roterbärite (PdCuBiSe3), F substituting for Se, 4a position (0.23, 0.13, 0.91), optimal growth conditions for forming this defect by r2SCAN with HSE06 band edges -> defect formation enthalpy with the Fermi energy at midgap 1.30 eV
YAG (Al5Y3O12), Er substituting for Y, at the chemical potential limit most favorable to the defect by r2SCAN with HSE06 band edges -> defect formation enthalpy with the Fermi energy at midgap 0.11 eV
AgBa2Sb in Fm-3m, Sb-site vacancy, at the chemical potential limit most favorable to the defect by r2SCAN+rVV10 with HSE06 band edges -> defect formation enthalpy with the Fermi energy at midgap 0.98 eV
BaTi2O5 in Pnma, Ta on Ti's site, site 4c at 0.27 0.25 0.9, in the growth that favours it most by r2SCAN with HSE06 band edges (remark: further charges may be stable) -> defect formation enthalpy with the Fermi energy at midgap -1.12 eV
rock salt MgS in Fm-3m, vanadium substituting for Mg, at the chemical potential limit most favorable to the defect by r2SCAN with HSE06 band edges -> defect formation enthalpy with the Fermi energy at midgap 0.29 eV
trigonal Mo2HfO8 in P-31c, O-site vacancy, Wyckoff position 12i (0.16, 0.5, 0.13), at the chemical potential limit that most favours the defect by r2SCAN+rVV10 with HSE06 band edges (remark: further charges may be stable) -> defect formation enthalpy with the Fermi energy at midgap 0.54 eV
SnZn2O4 in P4_122, Al substituting for Zn, 4a position (0, 0.22, 0), optimal growth conditions for forming this defect by r2SCAN with HSE06 band edges -> defect formation enthalpy with the Fermi energy at midgap -1.07 eV
Cu3Tb3Sb4 in I-43d, Cu interstitial, at the chemical potential limit most favorable to the defect by r2SCAN with HSE06 band edges -> defect formation enthalpy with the Fermi energy at midgap 1.24 eV
SnMgAsP in I2_12_12_1, Sb substituting for Sn, at the chemical potential limit most favorable to the defect by r2SCAN+rVV10 with HSE06 band edges -> defect formation enthalpy with the Fermi energy at midgap 0.98 eV
InTm2Na3Se6 in C2/m, H interstitial, at the chemical potential limit most favorable to the defect by r2SCAN+rVV10 with HSE06 band edges -> defect formation enthalpy with the Fermi energy at midgap 1.51 eV
SnSrO3 in Cmcm, Sr-site vacancy, at the chemical potential limit most favorable to the defect by r2SCAN with HSE06 band edges (remark: further charges may be stable) -> defect formation enthalpy with the Fermi energy at midgap 2.11 eV
Ba3ThSe5S2 in Imm2, N on S's site, in the growth that favours it most by r2SCAN+rVV10 with HSE06 band edges -> defect formation enthalpy with the Fermi energy at midgap 3.06 eV
AgYSe2 in P2_12_12_1, Br substituting for Se, 4a position (0.23, 0.59, 0.73), optimal growth conditions for forming this defect by r2SCAN with HSE06 band edges -> defect formation enthalpy with the Fermi energy at midgap 0.86 eV
Ga4SbAs3 in P-43m, O substituting for Sb, at the chemical potential limit most favorable to the defect by r2SCAN+rVV10 with HSE06 band edges -> defect formation enthalpy with the Fermi energy at midgap 2.15 eV
CuAu-I ordered InGaAs2 in P-4m2, O on As's site, in the growth that favours it most by r2SCAN+rVV10 with HSE06 band edges -> defect formation enthalpy with the Fermi energy at midgap 1.99 eV
HgBeSe2 in Pna21, Hg vacancy, in the growth that favours it most by r2SCAN with HSE06 band edges (remark: further charges may be stable) -> defect formation enthalpy with the Fermi energy at midgap 0.91 eV